Calculated properties

HSE06 predicts that Mn replacing Rh in L12 TaRh$_{3}$ (1-in-24 replacement) has a substitutional energy of 0.77 eV. PET-OMAD-S (machine-learned potential) gives Sn replacing Ta (next to 4 Ga, 8 Ta and 3 Zr) in ZrTa$_{3}$Ga$_{2}$ in Fmm2 (1-in-18 replacement) a substitutional energy of 0.71 eV. SevenNet-l3i5 (machine-learned potential) predicts that P replacing O in Sn$_{2}$OF$_{5}$ in C2/m (1-in-4 replacement) has a substitutional energy of 4.31 eV. PET-MAD-S 1.6 (machine-learned potential) predicts that Nb replacing Au in A15 Ta$_{3}$Au (1-in-8 replacement) has a substitutional energy of -0.17 eV. PBEsol predicts that Se-site Cl (site 1 of 2) in SnHgCu2SSe3 in Cm (1 in 12) has a substitutional energy of 0.10 eV. HSE06 gives Zn replacing Al in rhombohedral LaAlO$_{3}$ (1-in-14 replacement) (remark: doubtful: it includes the strain energy of another functional's geometry) a substitutional energy of 7.38 eV. HSE06 gives Ge replacing In in Cu3Au-type Pt$_{3}$In (1-in-8 replacement) a substitutional energy of 0.49 eV. r2SCAN gives Fe replacing Mn in CrB-type MnB (1-in-12 replacement) a substitutional energy of 0.27 eV. PBEsol predicts that Cu replacing Pt in La$_{2}$PtAuZn$_{4}$ in Amm2 (1-in-4 replacement) has a substitutional energy of 1.59 eV. HSE06 predicts that La replacing U in UV$_{2}$ in Fd$\bar{3}$m (1-in-8 replacement) has a substitutional energy of 1.76 eV. SevenNet-0 (machine-learned potential) predicts that Pb replacing Ge in CuAl2-type FeGe$_{2}$ (1-in-16 replacement) has a substitutional energy of 0.53 eV. PBEsol predicts that Cu replacing Nb in NbO in Pm$\bar{3}$m (1-in-12 replacement) has a substitutional energy of 2.65 eV. MACE-MPA-0 (machine-learned potential) gives Ti substituting for V (5-fold site) in V4N3 in I4/mmm (1 in 20) a substitutional energy of -1.05 eV. r2SCAN predicts that S substituting for P in La4GePTe2 in P2/m (1 in 4) has a substitutional energy of -1.09 eV. vdW-DF-C09 predicts that Ti replacing Cr in Ca$_{2}$CrTaO$_{6}$ in C2/m (1-in-4 replacement) (remark: not the ground state; doubtful: it includes the strain energy of another functional's geometry) has a substitutional energy of -2.64 eV. SOGGA11 predicts that Fe replacing Ni (12-fold site) in ZrNi$_{5}$Si in P4/mmm (1-in-20 replacement) has a substitutional energy of 0.45 eV. PBEsol gives Mn substituting for Sn in rock-salt SnTe in Fm-3m (1 in 16) a substitutional energy of 0.94 eV. r2SCAN+rVV10 gives Ni replacing Pd in La$_{2}$PdGe$_{2}$ in C2/m (1-in-6 replacement) (remark: doubtful: it includes the strain energy of another functional's geometry) a substitutional energy of 0.86 eV. r2SCAN predicts that Br substituting for S in MgCd2HgS4 in I-42m (1 in 16) has a substitutional energy of 0.71 eV. r2SCAN predicts that As replacing Sn (site 1 of 2) in CsRbMgSn in Amm2 (1-in-8 replacement) (remark: doubtful) has a substitutional energy of -0.76 eV. PBEsol gives Ni replacing Mn (next to 6 Mn and 8 V) in V$_{2}$Mn$_{3}$Al in P4/mmm (1-in-12 replacement) a substitutional energy of 0.43 eV. LDA gives Sn replacing Se in 2H-WSe$_{2}$ in P6$_{3}$/mmc (1-in-16 replacement) a substitutional energy of 2.90 eV. r2SCAN+D3(BJ)-ATM+SOC predicts that I replacing S in SnS$_{2}$ in Fd$\bar{3}$m (1-in-32 replacement) (remark: doubtful) has a substitutional energy of 0.59 eV. PBEsol predicts that N substituting for O (next to 1 W) in WO3 in P63/mcm (1 in 18) has a substitutional energy of 4.90 eV. r2SCAN+SOC predicts that As replacing Sb (4-fold site) in Sr$_{2}$PdCu$_{4}$Sb$_{3}$ in C222 (1-in-9 replacement) (remark: doubtful: it includes the strain energy of another functional's geometry) has a substitutional energy of -0.04 eV. r2SCAN gives I substituting for Se (next to 3 Cu and 1 Hf) in Cu2HfSe2Te in P-1 (1 in 8) a substitutional energy of 1.20 eV. r2SCAN predicts that P replacing O (site 1 of 2) in Sc$_{2}$CoSnO$_{6}$ in R3 (1-in-24 replacement) has a substitutional energy of 6.66 eV. r2SCAN+rVV10 predicts that Pd substituting for Cu in Au3Cu in Pm-3m (1 in 8) has a substitutional energy of -0.23 eV. PET-OMAD-S (machine-learned potential) gives Zr replacing Hf (4-fold site) in Hf$_{6}$PdAs$_{2}$ in P31m (1-in-18 replacement) a substitutional energy of -0.07 eV. r2SCAN predicts that Ga replacing Hg in ordered Cd$_{0.5}$Hg$_{0.5}$S$_{0.5}$Te$_{0.5}$ in I2$_{1}$2$_{1}$2$_{1}$ (1-in-8 replacement) has a substitutional energy of -0.21 eV. r2SCAN gives In replacing Zn (site 2 of 2) in Sr$_{4}$Pd$_{5}$Zn$_{3}$ in P$\bar{6}$m2 (1-in-9 replacement) a substitutional energy of -0.12 eV. r2SCAN+SOC gives Hg substituting for Ga (site 1 of 3) in Ca4MgGa3 in P4/mmm (1 in 12) (remark: doubtful: it includes the strain energy of another functional's geometry) a substitutional energy of -0.38 eV.